First-principles data

triclinic CuC3NH4I (P-1)
functional: GW (G₀W₀@r2SCAN)
quasiparticle weight at the valence band maximum: 0.69
quasi-particle pole strength at the conduction band bottom: 0.74

Cu2HgSnSe2S2 (C2)
functional: GW (G₀W₀@HSE06)
quasiparticle weight at the valence band maximum: 0.71
quasi-particle pole strength at the conduction band bottom: 0.75

tetragonal Ag2HgO2 (P43212)
functional: GW (G₀W₀@r2SCAN)
quasiparticle weight at the valence band maximum: 0.73
quasi-particle pole strength at the conduction band bottom: 0.75

tetragonal AgCuHgGeS4 (I-4)
functional: GW (G₀W₀@HSE06)
quasiparticle weight at the valence band maximum: 0.75
quasi-particle pole strength at the conduction band bottom: 0.79